Computed values

With PBEsol, we obtain for Al2AsSb [#160] (remark: doubtful) an average high-frequency dielectric constant of 10.98, an average κL at room temperature of 25.93 W/(m K), a lattice thermal conductivity κ⊥ (normal to c) at room temperature of 29.67 W/(m K), a c-axis component of the lattice thermal conductivity tensor at room temperature of 18.44 W/(m K), a κl,avg (300 K, no isotope scattering) of 26.19 W/(m K) and a directionally averaged long-wavelength refractive index of 3.313.
With HSE06, we obtain for Na2BaMnCl8 [P2/m] a magnitude of the largest Mn magnetic moment within atomic spheres of 3.19 Bohr magnetons.
With PET-OMat-S (machine-learned potential), we obtain for LaFeCN [#129] (under an applied pressure of 15 GPa) a volume per atom of 11 Å³ per atom.
Calculations on Y3Rh2In4 [#174] with r²SCAN yield a compression modulus of 89 GPa.
Calculations on Cs4NiAs2 [#166] with r2SCAN+rVV10 yield an E(VB) − E(VB−1) in the spin channel of the valence-band maximum of 0.03 eV.
With PBEsol, we obtain for TiRu2Pt [#123] an E_f of -0.5 eV atom⁻¹.
With r2SCAN+rVV10, we obtain for amorphous Si-Al-O-N (cation ratio Si:Al = 93:7, N/(N+O) = 0.72) (remark: a learned potential made the glass) a harmonic specific heat at 500 K of 0.961 J/(g K) and a harmonic specific heat at 600 K of 1.03 J/(g K).
Calculations on CuZn(SeO3)2 [#14] with r²SCAN yield an electron band mass of 6.90 m₀.
With PBEsol, we obtain for SrCaTi2O6 [#26] a min. optical phonon freq. at Γ (imag. as negative) of 72.26 cm⁻¹, an average high-frequency dielectric constant of 6.110 and a directionally averaged long-wavelength refractive index of 2.472.
With MACE-MPA-0 (machine-learned potential), we obtain for Zr2WSi2 [#127] an E_f of -0.7 eV atom⁻¹.
With r2SCAN+rVV10, we obtain for W2SnSeS4Te [Cm] an electron band mass of 1.28 m₀.
Calculations on the AuGa2/CdTe(110) interface with r²SCAN yield a γ_int of 0.494 J/m2.
With r²SCAN, we obtain for MgHf5N6 [#12] a compression modulus of 261 GPa.
With PET-OMat-S (machine-learned potential), we obtain for a neutral Zr vacancy (3-fold site) in Zr4C3P [R-3m] (32-atom cell, from the pure elements) an energy of formation of 6.0 eV.
Calculations on C12H16N4O6S [#4] with r2SCAN with spin–orbit coupling yield a spin-orbit-induced spin splitting in the valence band of 0.00 meV and a conduction-electron spin splitting of 0.00 meV.
Calculations on L12 Cu3Au [Pm-3m] with r²SCAN yield a σ_abs/V for a small spherical nanoparticle in water at λ = 400–700 nm of 28 μm²/μm³ and a σ_abs/V for a small spherical nanoparticle in water at λ = 700–1350 nm of 1.6 μm²/μm³.